According to rMS-RPBEl, C5H5NO3S (space group P21/c) (at 1.5 GPa) has a calculated band gap of 3.05 eV. According to r²SCAN+rVV10 with HSE06 band edges, α-V2O5 (space group Pmmn) has a p-type limit of E_F − E_V of 1.91 eV and an n-type doping limit below the CBM of -0.38 eV. According to r2SCAN, InVSe3 (space group P21/m) has a maximum spin moment within an atomic sphere of 1.85 μB. At the PBEsol+DMFT level, Cu3Co (space group Immm) shows a maximum long-time d-shell magnetic moment in the paramagnetic phase of 1.253 μB, a max. instantaneous d moment of 1.684 μB and a quasiparticle mass enhancement of 4.003. According to r²SCAN-L, Pt3Pd (space group Cmmm) has a calculated band gap of 0.00 eV. At the r2SCAN level, Cd2P3Cl (space group C2/c) (at 300 K) shows an a-axis lattice thermal conductivity of 2.0 W/(m·K), a κ_L along b of 1.3 W/(m·K) and a lattice thermal conductivity along [001] of 2.4 W/(m·K). According to r2SCAN, KCeCu2P2 (space group P-3m1) has an atomic volume of 21.0 Å^3/atom. At the r2SCAN level, melanothallite (Cu2OCl2) (temp. 600 K) shows a median group velocity v_g of the heat carriers in the most thermally resistive direction of 1.3 km/s and a median phonon scattering time for heat-carrying modes in the direction of poorest heat conduction of 3.6 ps. At the r2SCAN level, InGaAl3N5 (space group Imm2) shows an electron effective mass of 0.27 m_0. According to r2SCAN, LaAu2ZnAl2 (space group P-3m1) has a plasma energy of 5.09 eV, an RMS Fermi velocity of 6.18 ×10⁵ m/s, a ρ_0 × λ of 12.7 ×10⁻¹⁶ Ω m², a smallest principal plasma frequency of 3.60 eV, a highest plasma frequency ω_p in any direction of 5.68 eV and a resistivity × MFP along the best axis of 10.7 ×10⁻¹⁶ Ω m². At the r²SCAN with HSE06 band edges level, Zr2Si deposited on Ge(110) shows an electron Schottky barrier of 0.56 eV and a hole Schottky barrier of 0.09 eV. According to r2SCAN, Sr2LuRhO6 (space group P21/c) has a net magnetization of 0.20 μB/atom. According to r2SCAN, LaY2ScSe4 (space group P2/m) has an unscreened Drude ħω_p of 5.38 eV, a minimum principal-axis bare plasma energy ħω_p,min of 5.28 eV, a lowest plasmon frequency of 16.40 eV, a plasmonic figure of merit −ε′/ε″ at 633 nm of 1.1, an opaque-surface solar absorptance α_sol of 37 % and a luminous transmittance T_lum for a 10 nm thin film of 73 %. According to r2SCAN, MgFePd4Ga2 (space group P4/mmm) has a worst-axis ρ_0λ of 15.5 ×10⁻¹⁶ Ω m². According to r²SCAN+rVV10, LaBiS (space group I4/mmm) has a zz component of the La electric-field-gradient tensor in its principal axis system of -3.24 ×10²¹ V/m², a lanthanum electric field gradient (EFG) asymmetry parameter of 0.00, an unsigned quadrupole coupling constant (QCC) of La of 16.1 MHz, a highest La NQR frequency of 3.46 MHz, a zz component of the Bi electric-field-gradient tensor in its principal axis system of -88.5 ×10²¹ V/m² and a bismuth electric field gradient (EFG) asymmetry parameter of 0.18. According to r²SCAN+rVV10, K2Pu2HfTe6 (space group C2/m) has a net magnetization of 0.00 μB/atom.